DFT results

According to G0W0+BSE, Ta3NbO10 [Cm] (at 8 GPa) has an exciton binding energy (lowest direct state) of 0.709 eV and a refractive index at 589 nm including excitonic effects of 2.335.
At the HSE06+BSE level, scheelite-type barium molybdate(VI) (uniaxial strain ∥ [100]: +2.4%, transverse dimensions constant) shows an exciton binding energy (lowest direct state) of 2.052 eV, a first bright exciton energy E_X of 3.833 eV and a refractive index at 589 nm including excitonic effects of 1.937.
According to HSE06+BSE, rhombohedral BSiPN4 [R3, no. 146] (+3% (10-10) biaxial strain) has an exciton binding energy (lowest direct state) of 0.791 eV, a first bright exciton energy E_X of 5.017 eV and a refractive index at 589 nm including excitonic effects of 2.044.
According to HSE06+BSE, perfluoromethane phase II (at 8 gigapascals) has an exciton binding energy (lowest direct state) of 3.425 eV, a first bright exciton energy E_X of 10.41 eV and a refractive index at 589 nm including excitonic effects of 1.427.
According to G0W0+BSE, monoclinic tetrachloroplumbane [C2/c, no. 15] (at 3 gigapascals) has an exciton binding energy (lowest direct state) of 0.628 eV, a first bright exciton energy E_X of 3.010 eV and a refractive index at 589 nm including excitonic effects of 2.155.
According to HSE06+BSE, triclinic ordered Al0.5Ga0.5NbO4 [P-1, no. 2] has an exciton binding energy (lowest direct state) of 0.582 eV and a refractive index at 589 nm including excitonic effects of 2.325.
In experiments on CO2 (solid, Pa-3) at ambient pressure, the refractive index is 1.41 (at 589 nm). At the G0W0+BSE level, CO2 [P42/mnm] (at 1 GPa) shows an exciton binding energy (lowest direct state) of 4.679 eV and a refractive index at 589 nm including excitonic effects of 1.464.
According to HSE06+BSE, double perovskite strontium aluminum niobate (+0.5% (110) biaxial strain) has an exciton binding energy (lowest direct state) of 0.720 eV and a refractive index at 589 nm including excitonic effects of 2.197.
Experiment gives Ar (fcc, Fm-3m) an exciton binding energy of 2.36 eV (Wannier series Rydberg, fitted for n >= 2). Experiment gives Ar (solid, Fm-3m) a refractive index of 1.29 (20 K). According to HSE06+BSE, bcc argon has an exciton binding energy (lowest direct state) of 2.479 eV, a first bright exciton energy E_X of 7.707 eV and a refractive index at 589 nm including excitonic effects of 1.396.
Experimentally, unstrained HfO2 (phase not stated) has a refractive index of 2.08 (at 600 nm, 298 K). At the HSE06+BSE level, polar orthorhombic hafnium(IV) oxide [Pca21, no. 29] (-1% (001) biaxial strain) shows an exciton binding energy (lowest direct state) of 0.551 eV and a refractive index at 589 nm including excitonic effects of 2.254.
As measured, Lu2Si2O7 (C2/m) has a refractive index of 1.74 (Ce-doped). At the HSE06+BSE level, cubic lutetium disilicate [Fd-3m, no. 227] (remark: doubtful) shows an exciton binding energy (lowest direct state) of 1.028 eV, a first bright exciton energy E_X of 6.292 eV and a refractive index at 589 nm including excitonic effects of 1.997.
At the G0W0+BSE level, tetragonal MgCd2WN4 [I-42m, no. 121] (with the lattice vectors of MgZn2WN4) shows an exciton binding energy (lowest direct state) of 0.353 eV and a refractive index at 589 nm including excitonic effects of 2.686.
According to G0W0+BSE, C3H12AlN [R3m] (at 3 GPa) has an exciton binding energy (lowest direct state) of 1.621 eV, a first bright exciton energy E_X of 6.503 eV and a refractive index at 589 nm including excitonic effects of 1.675.
At the G0W0+BSE level, monoclinic AgNCO [P21/m, no. 11] (at 4.5 gigapascals) shows an exciton binding energy (lowest direct state) of 0.594 eV and a refractive index at 589 nm including excitonic effects of 2.096.
At the G0W0+BSE level, rhombohedral CaCdC2O6 [R-3, no. 148] shows an exciton binding energy (lowest direct state) of 1.857 eV and a refractive index at 589 nm including excitonic effects of 1.780.
According to HSE06+BSE, orthorhombic GeTiO4 [C2221, no. 20] (with the lattice vectors of GeSiO4) has an exciton binding energy (lowest direct state) of 1.673 eV, a first bright exciton energy E_X of 4.485 eV and a refractive index at 589 nm including excitonic effects of 1.901.